DFT results

compound, symmetry, case, experimental value, functional, result
Ta2Ti3Mn, R-3m, -, -, MACE-MPA-0 (machine-learned potential), lowest optical-branch frequency at the BZ center (negative for an imaginary mode) 90.06 cm-1
ScRu2P2, "I4/mmm, tetragonal", -, -, optB88-vdW, lowest optical-branch frequency at the BZ center (negative for an imaginary mode) 96.77 cm-1
Pb4SnSTe4, "R-3m, rhombohedral", -1% isotropic strain within the (10-10) plane, -, PET-OMAD-S (machine-learned potential), lowest optical-branch frequency at the BZ center (negative for an imaginary mode) 30.52 cm-1
Ta4Cr3, "P6/mmm, hexagonal", "uniaxial ε_[0001] = +3.6%, ε⊥ = 0", -, r²SCAN, lowest optical-branch frequency at the BZ center (negative for an imaginary mode) 99.52 cm-1
BaPdBiO6, "P312, trigonal", -, -, SevenNet-0 (machine-learned potential), lowest optical-branch frequency at the BZ center (negative for an imaginary mode) 87.80 cm-1
MnPtPd2, P4/mmm, -, -, GGA-PBEsol, lowest optical-branch frequency at the BZ center (negative for an imaginary mode) 132.1 cm-1
TaIr5Al4, P4/mmm, -, -, PET-OMAD-S (machine-learned potential), lowest optical-branch frequency at the BZ center (negative for an imaginary mode) 57.72 cm-1
Ag2CdGeS2Te2, "Fmm2, orthorhombic", -, -, r²SCAN, lowest optical-branch frequency at the BZ center (negative for an imaginary mode) 21.02 cm-1
ordered In0.25Al0.75P, "Cm, monoclinic", -, -, r²SCAN, lowest optical-branch frequency at the BZ center (negative for an imaginary mode) 78.00 cm-1
MgInCu, P4/nmm, -, -, PET-MAD-S 1.6 (machine-learned potential), lowest optical-branch frequency at the BZ center (negative for an imaginary mode) 30.95 cm-1
wurtzite InSb, "P63mc, hexagonal", -3% isotropic strain within the (0001) plane, "unstrained InSb (F-43m): thermal conductivity 0.18 W/(cm K) (300 K), thermal conductivity 0.17 W/(cm K), or 17 W/(m K) (273 K)", PET-OMAD-S (machine-learned potential), lowest optical-branch frequency at the BZ center (negative for an imaginary mode) 29.75 cm-1; directionally averaged lattice thermal conductivity κL at 300 K 7.505 W/m-K; basal-plane (⊥ c) lattice thermal conductivity at T = 300 K 6.702 W/m-K; c-axis phonon thermal conductivity κph at T = 300 K 9.110 W/m-K; average lattice thermal conductivity of the isotopically pure crystal at 300 K 7.531 W/m-K
δ-Pd2Al3, -, pressurized to 4.5 GPa, -, PET-OMAD-S (machine-learned potential), lowest optical-branch frequency at the BZ center (negative for an imaginary mode) 155.4 cm-1
ordered Hg0.25Cd0.75O, "Pmmm, orthorhombic", "uniaxial ε_[010] = +3%, ε⊥ = 0", -, BEEF-vdW, lowest optical-branch frequency at the BZ center (negative for an imaginary mode) 67.55 cm-1
CdHgZn2Te4, "P3m1, trigonal", -, -, PET-OMAD-S+D3(BJ) (machine-learned potential), lowest optical-branch frequency at the BZ center (negative for an imaginary mode) 18.21 cm-1
Nb3W2Mo, "P2/m, monoclinic", +2.25% axial strain in the [001] direction, -, r²SCAN, lowest optical-branch frequency at the BZ center (negative for an imaginary mode) 104.3 cm-1
BaCdAu2Zn, "F222, orthorhombic", -, -, HSE, lowest optical-branch frequency at the BZ center (negative for an imaginary mode) 48.27 cm-1
SrGeS2, "R-3m, rhombohedral", -, -, vdW-DF2, lowest optical-branch frequency at the BZ center (negative for an imaginary mode) -61.62 cm-1
CdO, "I4/m, tetragonal", +2.4% axial strain in the [100] direction, -, PET-OMAD-S (machine-learned potential), lowest optical-branch frequency at the BZ center (negative for an imaginary mode) 38.99 cm-1
CaMg5As4, "P-3m1, trigonal", "-4.5% biaxial strain in (10-10), no Poisson relaxation", -, GGA-PBEsol, lowest optical-branch frequency at the BZ center (negative for an imaginary mode) 78.54 cm-1
Ba2N2H, C2/c, "+2% biaxial strain in the (001) plane, other dimensions held", -, GGA-PBEsol, lowest optical-branch frequency at the BZ center (negative for an imaginary mode) 54.19 cm-1
Sc4Ru, "R-3m, rhombohedral", -, -, GGA-PBEsol, lowest optical-branch frequency at the BZ center (negative for an imaginary mode) 112.0 cm-1; R at 589 nm 49.88 %; refractive index at 589 nm 3.577; k at 589 nm 2.757; refractive index at 193 nm 0.893; k at 193 nm 1.941
CsKNaSb, "P-3m1, trigonal", -, -, HSE, lowest optical-branch frequency at the BZ center (negative for an imaginary mode) 34.37 cm-1
BSi2As, I-42d, +1% biaxial strain in the (100) plane, -, GGA-PBEsol, lowest optical-branch frequency at the BZ center (negative for an imaginary mode) 144.5 cm-1
LuBi2O4Cl, P4/mmm, -, -, GGA-PBEsol, lowest optical-branch frequency at the BZ center (negative for an imaginary mode) 57.08 cm-1